Q: What does r²SCAN give for BaSr₂GaO₄F (I4/mcm)?
A: The bulk over shear modulus is 1.65, the longitudinal sound speed is 5.54 km/s, the transverse sound speed is 3.21 km/s, the mean sound speed is 3.56 km/s, the Debye temperature is 429 K and the minimum lattice thermal conductivity is 1.1 W/(m K).

Q: What does HSE06+SOC give for holes in cubic pyrochlore calcium pyrotantalate?
A: The Seebeck coefficient at 300 K (doping 1e+18 per cm³) is 694 μV/K, the Seebeck coefficient at 300 K (doping 1e+19 per cm³) is 496 μV/K, the Seebeck coefficient at 300 K (doping 1e+20 per cm³) is 302 μV/K and the Seebeck coefficient at 300 K (doping 1e+21 per cm³) is 132 μV/K.

Task: estimate the HSE result for Sr₂SeTe (R3̄m) (remark: doubtful: it includes the strain energy of another functional's geometry).
Answer: energy of formation -2.09 eV/atom

Q: What does GGA-PBEsol give for V₃Ir₅ (Amm2)?
A: The energy of formation is -0.50 eV/atom.